Calculated properties

With r2SCAN+rVV10, we obtain for C7H15NO4 in P21 a minimum H–O interatomic distance of 0.97 Å, a minimum C–H interatomic distance of 1.08 Å, a minimum C–O interatomic distance of 1.24 Å and a minimum C–N interatomic distance of 1.49 Å. With DFT (r2SCAN), we obtain for AuN2Ni6Zn in Fm-3m, no. 225 a minimum Ni–N interatomic distance of 1.88 Å, a minimum Ni–Au interatomic distance of 2.66 Å and a minimum Ni–Zn interatomic distance of 2.66 Å.